Calculations on FeCoB2 [Pmc21] with r2SCAN yield a mean linear thermal expansion at 300 K in the full quasi-harmonic approximation by r2SCAN of 9.4 10⁻⁶/K and a share of the positive part of the expansion at 300 K that modes with a negative Grüneisen parameter cancel, by r2SCAN of 0.00 %.